First-principles data

Task: estimate the WC result for ScAl2N3 (I-4m2).
Answer: conventional cell volume 140.9 Å³ and number of formula units Z 2

Q: What does r2SCAN+rVV10 give for Ba6Ge2ON (P21/c)?
A: The cell volume is 618.0 Å³, the number of atoms in the cell is 20 and the volume per atom is 30.90 Å³.

Task: estimate the MACE-MPA-0 (machine-learned potential) result for Mg5SnSTeSe4 (Cm).
Answer: cell volume V 549.5 Å³ and number of formula units Z 2

Task: estimate the DFT (PBEsol) result for TiSi2-type RuAl2.
Answer: cell volume (24 atoms) 328.8 Å³

Q: What does PET-OMAD-S+D3(BJ) (machine-learned potential) give for ScGaN2 (Pmc21)?
A: The cell volume (8 atoms) is 99.01 Å³.

Q: What does HISS give for FeBiO4 (Cmmm)?
A: The volume of the unit cell is 140.2 Å³ and the number of formula units Z is 2.

Task: estimate the r2SCAN meta-GGA result for Ti2Ru5GaB2 (P4/mbm).
Answer: unit cell volume (20 atoms) 249.2 Å³ and volume per atom 12.46 Å³

Task: estimate the r2SCAN meta-GGA result for Al3GaP4 (P-43m).
Answer: unit cell volume (8 atoms) 163.6 Å³ and volume per atom 20.44 Å³